With r2SCAN+U+rVV10, we obtain for the thallium vanadium iodide TlVI3 in P6_3/mmc, No. 194 a conventional cell volume (10 atoms) of 354.6 Å³.

Calculations on As4Se3 in R-3m with vdW-DF3-opt1 yield a conventional cell volume (hexagonal axes) of 469.4 Å³ and a number of atoms in the cell of 21.

With PBEsol, we obtain for Li2InScO4 in P-3m1 a unit cell volume (8 atoms) of 103.5 Å³.

Calculations on C in Fd-3m, No. 227 with r2SCAN+rVV10 yield a volume of the unit cell (8 atoms) of 45.15 Å³.

With LDA, we obtain for MnMgCl2Br2 in C2/m, No. 12 a volume of the unit cell (Z = 2) of 268.7 Å³.

With MACE-MPA-0+D3(BJ) (machine-learned potential), we obtain for Li2Zn2AsP in Cm, No. 8 a volume of the conventional unit cell of 370.7 Å³ and a number of formula units Z of 4.

With rev-vdW-DF2, we obtain for Mg3PdGa2Al3 in P-62m a volume of the unit cell (Z = 1) of 161.2 Å³.

With PBEsol, we obtain for CoNi2Cu2Al5 in P4mm a cell volume (10 atoms) of 120.8 Å³ and a volume per atom of 12.08 Å³.

Calculations on zinc-blende CdS in F-43m with PET-MAD-S 1.6+D3(BJ) (machine-learned potential) yield a unit cell volume of 199.9 Å³ and a number of atoms in the cell of 8.

Calculations on LaLi in Pm-3m with LDA yield a cell volume V (Z = 1) of 52.33 Å³.

With r2SCAN, we obtain for intermetallic LaHf4Mo2 in Immm, No. 71 a volume of the unit cell (Z = 2) of 315.1 Å³.

Calculations on the manganese telluride MnTe in P4/nmm, No. 129 with r2SCAN+rVV10 yield a cell volume V of 115.1 Å³ and a number of atoms in the cell of 4.

With SevenNet-0 (machine-learned potential), we obtain for K4AgAuSbP in Cm, No. 8 a volume of the conventional unit cell of 517.5 Å³ and a number of atoms in the cell of 16.

Calculations on Cs4TlPb2BiF12 in P21/m with HSE06 yield a cell volume (Z = 2) of 953.2 Å³.

With r2SCAN+rVV10, we obtain for C11H17Cl3O4 in P21 a unit cell volume (70 atoms) of 672.0 Å³.

Calculations on bonshtedtite (Na3Fe(CO3)(PO4)) with r2SCAN+U yield a cell volume of 302.6 Å³ and a number of formula units Z of 2.